{"compound": "cubic dimagnesium silicide", "method": "PBEsol, with the gap widened to HSE06's", "high-frequency dielectric constant with the band gap corrected to the HSE06 value": 14.0, "static dielectric constant ε0 with a scissor correction to the HSE06 gap": 21.8}
{"compound": "tetragonal barium hafnium nitride (BaHfN2)", "space_group": "P4/nmm", "method": "PBEsol, with the gap widened to HSE06's", "high-frequency dielectric constant with the band gap corrected to the HSE06 value": 6.2, "static dielectric constant ε0 with a scissor correction to the HSE06 gap": 31.4}